Computed values

## Sc3Ta5B18 (R32)
r2SCAN meta-GGA results
cell volume V (hexagonal axes): 742.6 Å³
number of formula units Z: 3

## K8Te3Se (#221)
MACE-MPA-0+D3(BJ) (machine-learned potential) results
volume of the unit cell: 499.3 Å³
number of formula units Z: 1

## perovskite potassium metatantalate
SCAN+rVV10 results
cell volume: 62.97 Å³
number of atoms in the cell: 5
volume per atom: 12.59 Å³

## Rh3Zn2Sb (rhodium zinc antimonide) (#164)
r²SCAN+D3(BJ)-ATM+SOC results
conventional cell volume: 86.36 Å³
number of atoms in the cell: 6

## Cd3In2GaP3Se3 (#8)
GGA-PBEsol results
unit-cell volume (24 atoms): 614.0 Å³
volume per atom: 25.58 Å³

## Co2AgSb4 (cobalt silver antimonide) (#166)
DFT-LDA results
unit cell volume (hexagonal axes, Z = 3): 402.9 Å³

## LaFeGe3 (I4mm)
r²SCAN+rVV10 results
unit cell volume: 186.3 Å³
number of atoms in the cell: 10

## Sn3TlN (Pm-3m)
GGA-PBE results
unit cell volume: 118.1 Å³
number of atoms in the cell: 5

## Ti2ZrMoSeS7 (Cm)
rVV10 results
unit cell volume: 494.6 Å³
number of formula units Z: 2
volume per atom: 20.61 Å³

## CdMoTe2 (cadmium molybdenum telluride) (#167)
r²SCAN+rVV10 results
volume of the unit cell (hexagonal axes, Z = 36): 4097 Å³
volume per atom: 28.45 Å³

## B1 tantalum(IV) carbide
DFT-LDA results
unit cell volume: 85.77 Å³
number of formula units Z: 4

## Hf4SnC3 (hafnium tin carbide) (#194)
r2SCAN meta-GGA results
unit cell volume (16 atoms): 237.5 Å³
volume per atom: 14.84 Å³